Simulation summary

Q: What does r2SCAN+U give for Ca2CoTeO6 [P21/c]?
A: The conventional cell volume (Z = 2) is 236.0 Å³.

Q: What does PET-OMAD-S (machine-learned potential) give for Ti3Ru [P4/mmm]?
A: The cell volume V (Z = 1) is 61.10 Å³ and the volume per atom is 15.27 Å³.

Task: estimate the MACE-MPA-0 (machine-learned potential) result for Be3ZnO4 [Pm].
Answer: unit cell volume (8 atoms) 66.53 Å³

Task: estimate the r²SCAN result for Ti4TaN3 [Cmcm].
Answer: volume of the conventional unit cell (Z = 4) 371.8 Å³

Q: What does MACE-MPA-0 (machine-learned potential) give for spinel CdY2Se4 [Fd-3m]?
A: The unit cell volume is 1672 Å³ and the number of atoms in the cell is 56.

Task: estimate the r²SCAN result for manganese distannide [I4/mcm] (remark: doubtful: the k-mesh, or the interpolation on it, may be too coarse).
Answer: volume of the unit cell 251.5 Å³, number of atoms in the cell 12 and volume per atom 20.96 Å³

Task: estimate the HSE06 result for BaSrIrBiO6 [P1].
Answer: unit cell volume 147.8 Å³ and number of formula units Z 1

Task: estimate the GGA-PBEsol result for Cs4F3Br [Pmmm].
Answer: conventional cell volume (Z = 1) 256.3 Å³ and volume per atom 32.03 Å³

Q: What does GGA-PBEsol give for Ag2HfWO6 [R3]?
A: The volume of the unit cell (hexagonal axes) is 399.1 Å³ and the number of formula units Z is 3.

Q: What does GGA-PBEsol give for PbSn2SSe2 [P-3m1]?
A: The unit cell volume (6 atoms) is 155.3 Å³.

Task: estimate the PET-OMAD-S (machine-learned potential) result for AuCu5 [Pmmn].
Answer: cell volume V 148.0 Å³ and number of atoms in the cell 12

Task: estimate the HSE06 result for LaZn3AlTi3O12 [R-3].
Answer: cell volume V (hexagonal axes, Z = 3) 614.4 Å³

Q: What does PET-OMat-S (machine-learned potential) give for CrOsO6 [P4/mbm]?
A: The volume of the conventional unit cell is 205.5 Å³ and the number of atoms in the cell is 16.

Task: estimate the r²SCAN result for La3Ga8Al3 [Immm].
Answer: cell volume (Z = 2) 569.2 Å³ and volume per atom 20.33 Å³

Q: What does r²SCAN give for Ba3Sr4Ge13 [P21/m]?
A: The cell volume (40 atoms) is 1076 Å³.

Q: What does rVV10 give for HfPt2Se5Te [P3m1]?
A: The unit cell volume (Z = 1) is 218.9 Å³.

Q: What does MACE-MPA-0 (machine-learned potential) give for Pb5Si3 [Amm2]?
A: The cell volume V (16 atoms) is 527.5 Å³.

Task: estimate the HSE06 result for Li6Hf2Zr5TiNi8In6Pb2 [Cm].
Answer: unit cell volume 1057 Å³, number of formula units Z 2 and volume per atom 17.62 Å³

Q: What does HSE06+D3 give for MgO [Fm-3m]?
A: The unit cell volume is 71.52 Å³ and the number of formula units Z is 4.

Q: What does r²SCAN give for HgMg5S3Se3 [P3m1]?
A: The cell volume V is 300.0 Å³ and the number of formula units Z is 1.

Task: estimate the HSE06 result for CuInW2O8 [C2/c].
Answer: volume of the unit cell (Z = 4) 568.3 Å³

Task: estimate the N12 result for GaAl3P2Sb2 [R3m].
Answer: conventional cell volume (hexagonal axes) 574.7 Å³, number of atoms in the cell 24 and volume per atom 23.95 Å³

Q: What does PET-OMAD-S (machine-learned potential) give for Cd2Zn2Se3Te [Cm]?
A: The unit cell volume (16 atoms) is 424.5 Å³.

Task: estimate the LDA result for Cd2SnZnO4 [Pmm2].
Answer: volume of the conventional unit cell 120.3 Å³ and number of formula units Z 1

Task: estimate the GGA-PBEsol result for Y4AlSb5 [I4/m].
Answer: conventional cell volume 557.0 Å³ and number of formula units Z 2

Q: What does GAM give for InSbTe2 [P4/mmm]?
A: The conventional cell volume (4 atoms) is 137.5 Å³ and the volume per atom is 34.37 Å³.

Task: estimate the PET-OMAD-S (machine-learned potential) result for rock-salt KCl [Fm-3m].
Answer: volume of the conventional unit cell 243.2 Å³ and number of atoms in the cell 8

Task: estimate the r²SCAN result for WHfSi2O8 [Imm2].
Answer: volume of the conventional unit cell 234.4 Å³ and number of atoms in the cell 24

Task: estimate the GGA-PBE result for ZrPtSi2 [Pmc21].
Answer: cell volume V (Z = 2) 134.0 Å³

Task: estimate the r²SCAN result for NiRu3Cu8 [P-3m1].
Answer: unit cell volume (Z = 1) 144.2 Å³

Task: estimate the r²SCAN result for C14 Ti2Ni3Si.
Answer: unit-cell volume (12 atoms) 148.6 Å³

Task: estimate the HSE06 result for WTaCo3Ir [R3m].
Answer: volume of the conventional unit cell (hexagonal axes) 234.6 Å³, number of atoms in the cell 18 and volume per atom 13.03 Å³